Calculated properties

- ZrTi2 (P6/mmm), (11-20) surface: r²SCAN surface formation energy 1.9 J/m^2
- Li1 Mn1 P1 (P4/nmm), (001) surface plane: r²SCAN (remark: may be polar) surface formation energy 1.4 J/m^2